Computed values

monoclinic BaSiP₂O₈ [C2/m] by DFT-HSE06 → scattering efficiency of the strongest Raman line above 50 cm⁻¹ in HSE06 28.6 10⁻⁹ per cm and steradian, scattering efficiency of all the Raman lines above 50 cm⁻¹, longitudinal ones aside, in HSE06 103.2 10⁻⁹ per cm and steradian, share of the strongest Raman line in the spectrum's area, in HSE06 28 %, highest vibration at Γ, without the longitudinal shift, in HSE06 1233 cm⁻¹